Computed values

SrCaAs2 (P-62m), at 300 K | r2SCAN+rVV10 | lattice thermal conductivity: 4.2 W/(m K) | isotopically pure lattice thermal conductivity: 4.2 W/(m K) | lattice thermal conductivity in 100 nm grains: 2.6 W/(m K) | lattice thermal diffusivity: 3.0 mm²/s | isochoric heat capacity: 1.40 MJ/(m³ K) | heat capacity weighted anharmonic linewidth percent of frequency: 1.6
tetragonal AgTlTe (P4/nmm) | rMS-RPBEl | mean electron mass: 0.16 electron masses
orthorhombic InTiF5 (Immm), electrons | r2SCAN+U + SOC (remark: The electrons are so heavy that they may hop rather than move in bands, which the calculation assumes) | Seebeck coefficient at 900 K (doping 1e+18 per cm³): -845 μV/K | Seebeck coefficient at 900 K (doping 1e+19 per cm³): -650 μV/K | Seebeck coefficient at 900 K (doping 1e+20 per cm³): -452 μV/K | Seebeck coefficient at 900 K (doping 1e+21 per cm³): -253 μV/K
orthorhombic CmWN3 (Ama2) | r²SCAN | field gradient Vzz (W): 12.8 ×10²¹ V/m² | field gradient's asymmetry (W): 0.07